| Crystal | Symmetry | Case | experiment | Functional | Remark | Result |
|---|---|---|---|---|---|---|
| tetragonal AuPt12Mg3 | P4/mmm | Li-on-Mg substitution (site 1 of 2), 1 in 6 | - | WC | - | density of states within about 0.4 eV of the Fermi level 0.812 states/eV per atom |
| cubic iron trifluoride (FeF3) | Pm-3m | spins up-down-up-down | FeF3 (pyrochlore, Fd-3m): ordered moment = 3.32 μB (for Fe, neutron diffraction) | LDA | - | density of states within about 0.4 eV of the Fermi level 0.478 states/eV per atom; largest spin moment on one atom 3.557 μB; energy relative to the parallel start -27.27 meV per Fe atom |
| Hf2Zr2Pt3Au | P1 | - | - | r2SCAN | - | density of states within about 0.4 eV of the Fermi level 0.763 states/eV per atom; energy relative to the I4mm order -12.44 meV/atom |
| Nb2Pt3S8Se2 | P-3m1 | neutral Se vacancy, 45-atom cell | - | rMS-RPBEl | doubtful: the cells may differ in a second way, such as a distortion that only some of them made, so their differences needn't come from the stated change | density of states within about 0.4 eV of the Fermi level 0.326 states/eV per atom |